Simulation summary

Task: estimate the SevenNet-l3i5 (machine-learned potential) result for As₂Ga₃In₃N₃P (P1) (under 4.5 GPa).
Answer: volume 18 Å³/atom

Task: estimate the AM05 result for LaY2IrO7 (Cmcm).
Answer: net moment 0.2 μB/atom

Q: What does r²SCAN+rVV10 give for SrSn(010) grown on BaMgF₄(010)?
A: The shortest distance across is 2.51 Å and the interface dipole is 0.425 eV.

Q: What does r²SCAN + spin-orbit coupling give for Fe₂Y₃ (P4/mbm)?
A: The magnetic anisotropy constant is 0.41 MJ/m³, the magnetic anisotropy energy is 0.15 meV per magnetic atom, the magnetic anisotropy field is 3.4 T, the magnetic hardness parameter is 2.37, the bound on the energy product is 18 kJ/m³ and the spin magnetisation is 0.30 T.

Task: estimate the r²SCAN+U result for Cu₂Fe₃O₈Pd (R-3m).
Answer: shear modulus 59.0 GPa, Young's modulus 159 GPa, Poisson ratio 0.35, density 5.80 g/cm³, hydrostatic bulk modulus 173 GPa and universal anisotropy index 0.20

Task: estimate the r²SCAN+U result for CsCoCl3·2H2O (Pcca).
Answer: volume 17 Å³/atom

Task: estimate the r²SCAN result for Al₂O₉Sr₃W (P-3m1).
Answer: strongest infrared line 303 cm-1, strongest infrared line's intensity 4010 km/mol, total infrared intensity 15569 km/mol and highest polar longitudinal frequency 825 cm-1

Task: estimate the r²SCAN result for Pt₂ReRh₂ (I4/mmm).
Answer: unscreened plasma energy of free electrons 7.27 eV, least unscreened plasma energy over polarisations 4.46 eV, plasmonic quality −ε1/ε2 at 633 nm 0.59, sunlight absorbed by an opaque piece 23 %, daylight through a 10 nm film 11 % and width of hyperbolic range 0.00 eV

Task: estimate the HSE06 result for Ga₂S₂Te (I4₁md).
Answer: calculated smallest direct gap 3.164 eV

Task: estimate the HSE06 + spin-orbit coupling result for negative charge carriers (e⁻) in SeTe (P1).
Answer: Seebeck coefficient at 900 K (doping 1e+18 per cm³) -480 μV/K, Seebeck coefficient at 900 K (doping 1e+19 per cm³) -380 μV/K, Seebeck coefficient at 900 K (doping 1e+20 per cm³) -221 μV/K and Seebeck coefficient at 900 K (doping 1e+21 per cm³) -122 μV/K

Task: estimate the HSE06 result for YNiSi (P4/nmm).
Answer: volume 18 Å³/atom

Q: What does PBEsol give for Cd₂HgS₄Zn (Pmm2)?
A: The volume is 23 Å³/atom.

Q: What does r²SCAN give for Ag₃PS₄ (Pmn2₁)?
A: The highest phonon frequency is 539 cm-1 and the highest longitudinal phonon frequency at gamma is 539 cm-1.

Task: estimate the r²SCAN result for Al on Y's site next to Ge on Y's site in cubic Y2O3 (Ia-3) (remark: the host may rearrange around Al_Y–Ge_Y(+3)).
Answer: binding energy (positive if they attract) (Al_Y(+2) + Ge_Y(+1) → Al_Y–Ge_Y(+3)) 0.36 eV

Q: What does r²SCAN give for glassy Si-Y-O-N (cation ratio Si:Y = 57:43, N/(N+O) = 0.29) (remark: a learned potential made the glass)?
A: The formation energy is -2.726 eV/atom.

Q: What does r²SCAN give for CuNb₂Sb₃ (P-4m2) (uniaxially strained by +0.75% along [001])?
A: The volume is 20 Å³/atom.

Task: estimate the r²SCAN result for Au₂Y₃ (Cmmm).
Answer: energy of formation -0.7 eV/atom

Task: estimate the r²SCAN result for Z-phase CrNNb (under +3% shear between [100] and [001]).
Answer: lowest optical phonon at the zone centre (negative if imaginary) 141.8 cm⁻¹

Task: estimate the r²SCAN result for BaO₆V₂ (C2/m).
Answer: hole mass (at 13° from [10−1]) 1.2 m_e, hole mass (at 21° from the normal to the ab plane) 1.6 m_e and hole mass (along b) 6.2 m_e

Task: estimate the r²SCAN result for IrSn₂ (Cmce).
Answer: states at the Fermi level per eV per atom of its element (Ir 5d) 0.35, states at the Fermi level per eV per atom of its element (Sn 5s) 0.060 and states at the Fermi level per eV per atom of its element (Sn 5p) 0.16

Task: estimate the r²SCAN result for AlPRu₂ (Cmcm).
Answer: elastic constant (C11) 323 GPa, elastic constant (C12) 185 GPa, elastic constant (C13) 113 GPa, elastic constant (C22) 333 GPa, elastic constant (C23) 169 GPa and elastic constant (C33) 452 GPa

Task: estimate the r²SCAN with HSE06 band edges result for Hᵢ in As₂Ga₂Sr (P2/m) (in the growth environment that most promotes this defect).
Answer: formation energy with Fermi level in mid gap 1.26 eV

Q: What does r²SCAN give for SrGaN (P4/nmm)?
A: The electrons per atom (filled shells, Ga 4s) is 1.2, the band centre from the Fermi level (filled shells, Ga 4s) is -5.64 eV, the electrons per atom (filled shells, Ga 4p) is 1.6, the band centre from the Fermi level (filled shells, Ga 4p) is -2.96 eV, the electrons per atom (filled shells, N 2p) is 4.5 and the band centre from the Fermi level (filled shells, N 2p) is -2.18 eV.

Task: estimate the r²SCAN+U result for CeCr₄Mn₃O₁₂ (Im-3).
Answer: electrons per atom (filled shells, Ce 5d) 1.2, band centre from the valence band top (filled shells, Ce 5d) -5.15 eV, electrons per atom (filled shells, Ce 4f) 1.2, band centre from the valence band top (filled shells, Ce 4f) -0.39 eV, electrons per atom (filled shells, Mn 3d) 4.9 and band centre from the valence band top (filled shells, Mn 3d) -5.29 eV